DFT results

| Crystal | Space group | System | Theory | Remark | Result |
|---|---|---|---|---|---|
| C8H8BrNSe2 | No. 4 | - | rVV10 | doubtful | m_h* (harmonic average over directions) 4.308 m_e |
| SnHgSe2 | No. 186 | - | r2SCAN+rVV10 | doubtful: the gap is so narrow that the bands may be inverted | m_h* (harmonic average over directions) 0.853 m_e |
| Sc3InAlN5 | No. 44 | - | DFT-LDA | - | m_h* (harmonic average over directions) 0.467 m_e |
| Li2CuTaSe2S2 | No. 42 | - | r2SCAN+SOC | - | m_h* (harmonic average over directions) 1.628 m_e |
| MgCd3S3Se | No. 8 | - | TASK | - | m_h* (harmonic average over directions) 0.593 m_e |
| NaScCdCl6 | P3 | - | DFT (PBEsol) | - | m_h* (harmonic average over directions) 1.927 m_e |
| RbTe | No. 189 | at 2 GPa | DFT (r2SCAN) | - | m_h* (harmonic average over directions) 1.198 m_e |
| Lu3InS2O4 | P1 | - | DFT (r2SCAN) | doubtful | m_h* (harmonic average over directions) 2.620 m_e |
| LiLu2NbO6 | No. 14 | +1.6% biaxial strain in the (010) plane, other dimensions held | r2SCAN+SOC | doubtful | m_h* (harmonic average over directions) 2.767 m_e |
| SrYCuSe3 | No. 63 | - | DFT (r2SCAN) | - | m_h* (harmonic average over directions) 0.528 m_e |
| NiAs-type BaO | P63/mmc | -1% biaxial strain in the (10-10) plane | r2SCAN+D4 | doubtful | m_h* (harmonic average over directions) 0.981 m_e |
| Cd3Zn5S6Te2 | No. 156 | - | DFT (PBEsol) | doubtful: the gap is so narrow that the bands may be inverted | m_h* (harmonic average over directions) 0.266 m_e |
| ScGa2YN4 | No. 25 | - | DFT (PBEsol) | - | m_h* (harmonic average over directions) 2.062 m_e; G_H 41.80 GPa; Hill Young's modulus E_H 114.6 GPa; 50th-percentile optical transition energy 5.431 eV; ν (Hill average) 0.371 |
| InGa2AlSb4 | No. 8 | - | DFT-LDA | doubtful: the gap is so narrow that the bands may be inverted | m_h* (harmonic average over directions) 0.054 m_e |
| Fr2NbSeCl5 | No. 107 | - | r2SCAN+D3(BJ)-ATM | - | m_h* (harmonic average over directions) 1.596 m_e |
| Ba2LuO3F | No. 129 | - | r2SCAN+D3(BJ)-ATM | - | m_h* (harmonic average over directions) 1.469 m_e |